First-principles data

Q: What does r²SCAN give for Yb3AuO6 (#2)?
A: The volume per atom is 13.0 Å³/atom.